First-principles data

Mg2CdZnO4 (magnesium cadmium zinc oxide) (#121) was studied in ensemble Monte Carlo (on r²SCAN's valleys corrected by HSE06), where its electron drift mobility in the field direction from Monte Carlo simulation equals 340 cm²/Vs, its electron ⟨E⟩ at 300 kV/cm equals 0.428 eV, its average electron velocity over the first 50 nm at 300 kV/cm equals 2.16 10⁷ cm/s and its electron drift velocity under an applied field of 300 kV/cm equals 2.39 10⁷ cm/s. brownmillerite In2Ba2O5 was studied in ensemble Monte Carlo (on r²SCAN's valleys corrected by HSE06), where its electron drift mobility in the field direction from Monte Carlo simulation equals 170 cm²/Vs, its electron ⟨E⟩ at 20 kV/cm equals 0.042 eV, its average electron velocity over the first 50 nm at 20 kV/cm equals 0.29 10⁷ cm/s and its electron drift velocity under an applied field of 20 kV/cm equals 0.31 10⁷ cm/s.